hexagonal triuranium octaoxide by BEEF-vdW (remark: other calculations of this phase find no net moment) → magnetic moment 2.00 μB/formula unit
manganese monoxide in No. 189 by HSE06 (remark: another spin order may be lower) → net moment 5.0 μB/formula unit
La<sub>2</sub>Sb in No. 139 by PBE → magnetic moment 0.00 μB/formula unit
KScSiO<sub>4</sub> in No. 62 by r2SCAN → total magnetic moment 0.00 μB per formula unit